DFT results

Calculations on monoclinic InGaAl₂P₄ (#8) with SCAN yield a conventional cell volume of 345.8 Å³ and a number of atoms in the cell of 16.
Calculations on hexagonal Zn₂Ga₂O₅ (#194) with r2SCAN meta-GGA yield a unit cell volume (18 atoms) of 196.0 Å³.
Calculations on vacancy-ordered double perovskite Cs₂SnI₆ with r2SCAN+D4 yield a cell volume V of 1614 Å³ and a number of atoms in the cell of 36.
Calculations on monoclinic SnGeS₂Se₂ (#12) with r2SCAN+D3(BJ) yield a conventional cell volume of 279.4 Å³ and a number of atoms in the cell of 12.
With r2SCAN+U, we obtain for MnSb2O6 (P-31m) a cell volume V (9 atoms) of 110.0 Å³.
With PET-OMAD-S (machine-learned potential), we obtain for C15 CaIr₂ (#227) a volume of the unit cell of 419.2 Å³ and a number of atoms in the cell of 24.
With HSE06 hybrid DFT, we obtain for triclinic Sr₃La₃Al₃Ti₂ReO₁₈ (#2) a unit cell volume (60 atoms) of 686.4 Å³.
With r2SCAN meta-GGA, we obtain for tetragonal perovskite SrRuO₃ (#140) (remark: doubtful) a unit cell volume of 242.6 Å³ and a number of formula units Z of 4.